Computed values

Formula & Symmetry & Functional & Result \\
\hline
zincblende CSn & - & LDA & unit cell volume 123.8 Å³; number of atoms in the cell 8 \\
SnSiGe2 & Pmm2 & PET-MAD-S 1.6 (machine-learned potential) & unit cell volume (4 atoms) 100.3 Å³ \\
cubic SbSnTa6 & Pm-3 & PBE & unit cell volume (Z = 1) 149.7 Å³ \\
monoclinic Au2GaO4Sc & P2/m & r2SCAN+rVV10 & unit cell volume 102.1 Å³; number of formula units Z 1; volume per atom 12.76 Å³ \\
rhombohedral IrNaO6Tl2 & R3 & r2SCAN & unit cell volume (hexagonal axes) 392.1 Å³; number of formula units Z 3 \\
tetragonal La2O2PbSn & P4mm & PBEsol & unit cell volume 138.5 Å³; number of atoms in the cell 6; volume per atom 23.09 Å³ \\
α-Fe & - & PBE & unit cell volume (2 atoms) 22.88 Å³; volume per atom 11.44 Å³ \\
SrFeAlSe4 & P4/nbm & r2SCAN & unit cell volume (Z = 2) 379.5 Å³; volume per atom 27.11 Å³ \\